Nb2MoO8 (space group No. 35); DFT-r2SCAN; harmonic mean of the directional hole effective masses: 2.255 m0
EuC2O2N2 (space group No. 161); DFT-r2SCAN; shear modulus: 12.7 GPa; E: 35.6 GPa; Poisson's coefficient ν: 0.40; mass density: 4.69 g/cm3; bulk modulus: 54.2 GPa; universal anisotropy factor AU: 14
Y2Th (space group R-3m); DFT-r2SCAN; shortest Y–Th bond length: 3.50 Å
TiGeTe6 (space group No. 12); r²SCAN+rVV10 and r²SCAN; Fröhlich coupling constant α for electrons: 0.345; polaronic binding energy of a conduction electron: 4.6 meV; polaronic electron mass: 0.26 m0; average longitudinal optical (LO) phonon energy: 13 meV
MnFe6Co5 (space group No. 65); DFT-r2SCAN; ρ × λ (worst axis): 13.6 ×10⁻¹⁶ Ω m²; current spin polarisation P: 80 %
Zr2CoNiSi2 (space group No. 12), -0.75% uniaxial strain along [100]; DFT-PBEsol; density of states N(E) averaged over approximately EF ± 0.2 eV: 0.558 states/eV per atom; E(ε) − E(0): 0.689 meV/atom; uniaxial stress (+ tensile, − compressive): -2.190 GPa
SrReO3 (space group No. 12), vanadium at the Re position, 1 in 6; DFT-HSE06; lattice constant a: 12.68 Å; b-axis length: 5.745 Å; c: 4.291 Å; mean dopant–neighbour distance over the 5 closest atoms: 1.962 Å; ΔV/V (per-atom volumes): -0.514 %
C10H7Br2NO2 (space group No. 2); r²SCAN+rVV10; nitrogen electric field gradient (Vzz): -5.15 ×10²¹ V/m²; N quadrupolar asymmetry parameter ηQ: 0.45; magnitude of the N quadrupole coupling constant: 2.54 MHz; max. NQR freq. (N): 2.20 MHz
VWPt2 (space group No. 65); DFT-r2SCAN; average V Bader charge: 1.12 e; average W Bader charge: 0.78 e; average Pt Bader charge: -0.95 e
LaPd3Si (space group No. 99); DFT-r2SCAN; La 5d contribution to N(EF) in states per eV per La atom: 0.70; La 4f contribution to N(EF) in states per eV per La atom: 0.086; Pd 4d contribution to N(EF) in states per eV per Pd atom: 0.28; Si 3p contribution to N(EF) in states per eV per Si atom: 0.55
Sr3MgO (space group No. 221); r²SCAN+rVV10 (remark: the magnetic order is undecided); maximum local magnetic moment: 0.08 μB; magnetisation μ0M: 0.03 T; modulus of the electron spin polarization P(EF): 14 %
Sb2STe2 (space group No. 10); r²SCAN+D3(BJ); computed energy gap: 0.20 eV
Mn2OBr2 (space group I4/mmm); r²SCAN+U+rVV10; computed energy gap: 2.87 eV
Na7O2Br3 (space group I4/mmm); r²SCAN + SOC; valence-band spin splitting: 0.00 meV; valence-band linear Rashba/Dresselhaus spin-splitting coefficient: 0.00 eV Å; conduction-band spin splitting: 0.00 meV; SOC-induced spin-splitting parameter α (conduction band): 0.00 eV Å
K2ThCl6 (space group No. 14); r²SCAN+rVV10 shifted to the HSE06 gap; zero-frequency electronic refractive index: 1.65; high-frequency dielectric constant ε∞: 2.73; real refractive index (589 nm): 1.67; birefringence Δn at long wavelengths: 0.008; 589 nm birefringence: 0.009; νd: 45
barium digermanide (space group No. 212); DFT-r2SCAN; shear modulus: 28 GPa; E: 70 GPa